Computed values

At the r²SCAN level, monoclinic CdGeAsP in Cc, No. 9 shows an energy spacing of the two uppermost valence bands of 0.17 eV.